Computed values

Cu₃Au₅ (P4/mmm) / EAM (force field) / volume of the unit cell (Z = 1): 120.6 Å³